DFT results

r²SCAN predicts that rhombohedral Au<sub>15</sub>La<sub>2</sub>Sn<sub>2</sub> (space group R-3m) has a bare plasma frequency ω<sub>pl</sub> of 3.75 eV, an rms band velocity at the Fermi level of 5.20 ×10⁵ m/s, a figure of merit ρ<sub>0λ</sub> of 19.6 ×10⁻¹⁶ Ω m², an ω<sub>p</sub>,min of 3.16 eV, a largest intraband plasma frequency of 4.70 eV and a ρ<sub>0λ</sub> along the best axis of 13.4 ×10⁻¹⁶ Ω m². r²SCAN+rVV10 gives orthorhombic As<sub>2</sub>CrRb<sub>2</sub> (space group Ibam) a bare plasma frequency ω<sub>pl</sub> of 1.76 eV, an rms band velocity at the Fermi level of 2.29 ×10⁵ m/s, a figure of merit ρ<sub>0λ</sub> of 42.5 ×10⁻¹⁶ Ω m², an ω<sub>p</sub>,min of 0.73 eV, a largest intraband plasma frequency of 2.86 eV and a ρ<sub>0λ</sub> along the best axis of 19.2 ×10⁻¹⁶ Ω m².